| formula | space group | case | theory | result |
|---|---|---|---|---|
| Pb2ScPaS6 | R3 | - | r2SCAN+rVV10 | average Bader volume of Pb 25.5 Å^3; average Bader volume of Sc 10.2 Å^3; average Bader volume of Pa 18.6 Å^3; average Bader volume of S 28.9 Å^3 |
| monoclinic CuNb2O6 | P21/c | at 600 K | r2SCAN | κ<sub>L</sub>,a 3.2 W/(m K); lattice thermal conductivity κ<sub>l</sub> in the b direction 1.9 W/(m K); c-axis phonon thermal conductivity k<sub>ph</sub> 2.0 W/(m K) |